Simulation summary

G₀W₀@r2SCAN (with r2SCAN's spin-orbit coupling added) gives MgGeO₃ [R3c] a theoretical least direct gap by G0W0 with spin-orbit coupling of 5.67 eV and a theoretical excess of the least direct gap over the band gap by G0W0 with spin-orbit coupling of 0.08 eV. G₀W₀@r2SCAN gives Mg₃Be₂N₃F [P2₁/m] a theoretical least direct gap by G0W0 with spin-orbit coupling of 4.19 eV and a theoretical excess of the least direct gap over the band gap by G0W0 with spin-orbit coupling of 0.00 eV. G₀W₀@r2SCAN (with r2SCAN's spin-orbit coupling added) gives GeAs2O7 [P-1] a theoretical least direct gap by G0W0 with spin-orbit coupling of 5.95 eV and a theoretical excess of the least direct gap over the band gap by G0W0 with spin-orbit coupling of 0.00 eV. G₀W₀@r2SCAN (with r2SCAN's spin-orbit coupling added) gives GeSi2O6 [P212121] a theoretical least direct gap by G0W0 with spin-orbit coupling of 8.32 eV and a theoretical excess of the least direct gap over the band gap by G0W0 with spin-orbit coupling of 0.00 eV. G₀W₀@r2SCAN (with r2SCAN's spin-orbit coupling added) gives LiGa2SbTe2 [I-4m2] a theoretical least direct gap by G0W0 with spin-orbit coupling of 1.16 eV and a theoretical excess of the least direct gap over the band gap by G0W0 with spin-orbit coupling of 0.00 eV. G₀W₀@r2SCAN (with r2SCAN's spin-orbit coupling added) gives NaBiF₄ [P4/mmm] a theoretical least direct gap by G0W0 with spin-orbit coupling of 7.51 eV and a theoretical excess of the least direct gap over the band gap by G0W0 with spin-orbit coupling of 1.40 eV. G₀W₀@r2SCAN (with r2SCAN's spin-orbit coupling added) gives Cs₃Bi₂V₃O₁₂ [R3c] a theoretical least direct gap by G0W0 with spin-orbit coupling of 4.87 eV and a theoretical excess of the least direct gap over the band gap by G0W0 with spin-orbit coupling of 0.03 eV.